Calculated properties

Formula & Space group & Theory & Remark & Result \\
\hline
MgCdZnS3 & P3m1 & PBEsol & - & volume of the conventional unit cell 106.0 Å³; number of atoms in the cell 6 \\
Pt4SiP & R-3m & r2SCAN & - & volume of the conventional unit cell (hexagonal axes) 278.8 Å³; number of formula units Z 3; volume per atom 15.49 Å³ \\
SnPtS2Te2 & P2/m & LDA & doubtful: it relaxed to a cell whose proportions differ from the given one's by over 8% & volume of the conventional unit cell 141.1 Å³; number of atoms in the cell 6; volume per atom 23.52 Å³ \\
RhCu4 & I4/mmm & r2SCAN & - & volume of the conventional unit cell (10 atoms) 120.0 Å³ \\